{"formula": "C6FI2N3O6", "sg": "C2", "xc": "HSE06+D3", "unit cell volume (Z = 2) [Å³]": 614.9}
{"formula": "Zr2MoAu", "sg": "P4/mmm", "xc": "DFT-LDA", "cell volume V (4 atoms) [Å³]": 72.60}